{"formula": "Y4C2SbS", "sg": "P-6m2", "xc": "r2SCAN", "number of 4d electrons per yttrium atom in filled states": 1.9, "number of 2p electrons per carbon atom in filled states": 3.4, "C 2p-band center vs. EF (occupied states) [eV]": -1.55, "number of 5s electrons per antimony atom in filled states": 1.6, "Sb 5s-band center vs. EF (occupied states) [eV]": -9.20, "number of 5p electrons per antimony atom in filled states": 3.6}
{"formula": "crystalline Rh3Al on amorphous ZrO2", "xc": "r2SCAN with HSE06 band edges", "remark": "a learned potential made the glass; doubtful", "φBp [eV]": 3.371}
{"formula": "tetragonal Mo4Cr", "sg": "I4/m", "xc": "r2SCAN", "Cr quadrupolar coupling constant CQ (absolute value) [MHz]": 5.56, "maximum chromium nuclear quadrupole resonance (NQR) frequency [MHz]": 2.78}
{"formula": "C13H15NO5S", "sg": "P-1", "xc": "r2SCAN+rVV10 shifted to the HSE06 gap", "static refractive index n(0)": 1.75, "optical permittivity ε_opt": 3.06, "index of refraction n for 589 nm light": 1.81, "long-wavelength birefringence": 0.349, "birefringence at a wavelength of 589 nm": 0.448, "Vd": 15}
{"formula": "tetragonal BaCaSr4In2O2", "sg": "I4/mmm", "xc": "PBEsol", "lowest optical phonon frequency at Γ (imaginary shown as negative) [1/cm]": 14.27}
{"formula": "orthorhombic Pd3Pt3In2", "sg": "Pmmm", "xc": "r2SCAN", "number of 4d electrons per palladium atom in filled states": 9.3, "Pd 4d-band center vs. EF (occupied states) [eV]": -2.66, "number of 5d electrons per platinum atom in filled states": 9.0, "Pt 5d-band center vs. EF (occupied states) [eV]": -2.85, "number of 5s electrons per indium atom in filled states": 1.1, "In 5s-band center vs. EF (occupied states) [eV]": -6.15}
{"formula": "monoclinic InSbSe", "sg": "Pm", "xc": "r2SCAN+rVV10", "computed band gap Eg [eV]": 1.1}
{"formula": "AgIn3Sb2Se2", "sg": "P-4m2", "xc": "HSE06", "remark": "doubtful: it includes the strain energy of another functional's geometry", "formation energy [eV/atom]": -0.4}
{"formula": "monoclinic Ca5GeBr12", "sg": "C2/m", "xc": "r2SCAN+rVV10", "mean atomic volume [Å³/atom]": 32}
{"formula": "cubic Si(100) deposited on tetragonal AlInAs2(001) [zincblende (100)]", "xc": "r2SCAN+rVV10 with HSE06 band edges", "Ev(film) - Ev(substrate) [eV]": 0.604, "Ec(film) - Ec(substrate) [eV]": 0.322}
{"formula": "trigonal Zn17W18MoN36(01-11) slab", "sg": "P-3m1", "xc": "r2SCAN", "specific surface energy [J m-2]": 1.8}
{"formula": "orthorhombic BeZn2O3", "sg": "Imm2", "xc": "MACE-MPA-0+D3(BJ) (machine-learned potential)", "mean atomic volume [Å³/atom]": 10}
{"formula": "W3MoTe8", "sg": "P63/mmc", "xc": "r2SCAN+rVV10", "formation energy [eV/atom]": -0.1}
{"formula": "orthorhombic TlIr2F11", "sg": "Ibam", "xc": "r2SCAN", "number of 2p electrons per fluorine atom in filled states": 5.5, "F 2p-band center vs. VBM (occupied states) [eV]": -4.45}
{"formula": "tetragonal Sr5OSe4", "sg": "I4", "xc": "r2SCAN+rVV10", "n-type DOS effective mass [m_e]": 1.2, "effective density of states in the conduction band at 300 K [per cm³]": 3.2e+19, "energy separation between the two lowest conduction bands [eV]": 0.43, "hole effective mass [m_e]": 0.94, "mh* (DOS) [m_e]": 1.8, "effective density of states for holes at T = 300 K [per cm³]": 6e+19}
{"formula": "FeNi2Te4", "sg": "C2/m", "xc": "r2SCAN", "mean radius of the first coordination shell around the tellurium site [Å]": 2.610}
{"formula": "orthorhombic BaInSn2", "sg": "Pnma", "xc": "r2SCAN", "electric field gradient Vzz at Ba [×10²¹ V/m²]": -2.41, "Ba-site field-gradient asymmetry parameter": 0.16, "Ba quadrupolar coupling constant CQ (absolute value) [MHz]": 13.7, "maximum barium nuclear quadrupole resonance (NQR) frequency [MHz]": 6.89, "electric field gradient Vzz at In [×10²¹ V/m²]": 4.25, "In-site field-gradient asymmetry parameter": 0.88}
{"formula": "monoclinic Al2SeSBr2", "sg": "Pm", "xc": "rev-vdW-DF2", "threshold energy for strong absorption (10 per micrometer) [eV]": 4.094, "reflectivity at 589 nm [%]": 16.20, "index of refraction n for 589 nm light": 2.348, "extinction coefficient k at 589 nm": 0.000, "index of refraction n for 193 nm light": 2.309, "extinction coefficient k at 193 nm": 1.347}
{"formula": "monoclinic TaOBr2", "sg": "C2/m", "xc": "Boltzmann equation in r2SCAN+rVV10", "wave-like tunneling fraction of the lattice thermal conductivity at 300 K from the Boltzmann transport equation with r2SCAN [%]": 2.00, "r2SCAN+rVV10 anisotropy ratio (max/min) of the lattice thermal conductivity at 300 K": 14.8, "300 K lattice thermal conductivity (LTC) in the lowest-κ direction from r2SCAN Boltzmann transport calculations [W/(m K)]": 1.05, "mean fractional phonon linewidth ⟨Γ/ω⟩ at T = 300 K from vdW-corrected r²SCAN [%]": 1.3, "mean κ_lat at T = 300 K obtained by solving the phonon Boltzmann equation with r2SCAN force constants [W/(m K)]": 9.30}
{"formula": "hexagonal CaRuO3", "sg": "P6_322", "case": "Y_Ca, 1 in 6", "xc": "r2SCAN", "unit-cell edge length a [Å]": 5.458, "unit cell dimension c [Å]": 5.117, "avg. dopant–NN distance (6 neighbors) [Å]": 2.294, "relative variation of the volume per atom [%]": -0.676}
{"formula": "cubic LaH3", "sg": "Fm-3m", "xc": "HSE06 + SOC", "ni(300 K) [per cm³]": 2.2e+17, "ni(600 K) [per cm³]": 4.9e+18, "ni(900 K) [per cm³]": 1.8e+19}
{"formula": "Cu2MgSiTeSe3", "sg": "Cm", "xc": "r2SCAN", "refractive index for light polarized along the b axis": 2.716, "refractive index for light polarized at θ = 86° from z and φ = 180° from x": 2.749, "refractive index for light polarized at θ = 4° from z and φ = 0° from x": 2.880}
{"formula": "tetragonal Ba2Ag3In4Ga", "sg": "P-4m2", "xc": "r2SCAN", "number of 5p electrons per barium atom in filled states": 6.0, "Ba 5p-band center vs. EF (occupied states) [eV]": -13.76, "number of 4d electrons per silver atom in filled states": 9.8, "Ag 4d-band center vs. EF (occupied states) [eV]": -4.98, "number of 5s electrons per indium atom in filled states": 1.4, "In 5s-band center vs. EF (occupied states) [eV]": -5.34}
{"formula": "orthorhombic VFeRhPt", "sg": "Pmmm", "case": "+1% uniaxial strain along [001], other dimensions held", "xc": "r2SCAN", "remark": "doubtful", "average nearest-neighbor distance [Å]": 2.655, "shortest Rh–neighbor distance in the first coordination shell [Å]": 2.655, "distance from rhodium to the furthest atom in its first coordination sphere [Å]": 2.735}